DFT results

Task: estimate the r²SCAN+rVV10 result for InAlBi2 in No. 122.
Answer: relative energy of the α-NaFeO2-type phase 110 meV/atom

Task: estimate the r2SCAN result for BaSr3Ca2 in No. 63.
Answer: avg. Bader vol. (Ba) 50.1 Å3, avg. Bader vol. (Sr) 49.0 Å3 and avg. Bader vol. (Ca) 58.9 Å3

Q: What does r²SCAN+rVV10 give for BiCO3 in R-3m?
A: The specific heat at constant volume at 298 K is 0.306 kJ/(kg K).

Task: estimate the r²SCAN+rVV10 shifted to the HSE06 gap result for C14H8Cl2N2O in No. 2.
Answer: static refractive index n(0) 1.89, high-frequency dielectric constant ε_∞ 3.57, real part of the complex refractive index at 589 nm 1.96, long-wavelength Δn 0.577, double refraction for 589 nm light 0.667 and Abbe number 17

Q: What does PET-OMat-S (machine-learned potential) give for Fe6MnCo2 in R-3?
A: The mean atomic volume is 11.5 Å^3/atom.

Task: estimate the MS0 result for Mg2LuBiO6 in No. 146 (remark: doubtful).
Answer: direction-averaged hole mass m_h (harmonic mean) 2.431 m₀

Task: estimate the r2SCAN result for the (1 1 0) face of antiperovskite Fe3RhN in No. 221 (terminated by a half layer of Fe, with FeRhN beneath).
Answer: electron work function 4.25 eV

Task: estimate the r²SCAN+rVV10 with HSE06 band edges result for Pb(001) on TiO2(001) (brookite structure).
Answer: n-type Schottky barrier height 0.49 eV